According to LDA, intermetallic Co4Ga in I4/m has a unit cell volume (10 atoms) of 104.4 Å³.